First-principles data

According to r2SCAN with HSE06 band edges, largely disordered MoSr on top of amorphous alumina, with 4.5 interfacial O atoms per nm² (remark: a learned potential made the glass; doubtful) has a hole Schottky barrier of 5.364 eV.
According to r2SCAN with HSE06 band edges, crystalline Ta3MoN4 on top of amorphous zirconia, with 2 interfacial O atoms per nm² (remark: a learned potential made the glass; doubtful) has a hole Schottky barrier of 2.874 eV.
At the r2SCAN with hybrid band edges level, the amorphous Sc0.9Ba0.1O1.45/4H-SiC insulator-semiconductor interface (remark: a learned potential made the glass) shows a hole tunneling barrier of 1.904 eV.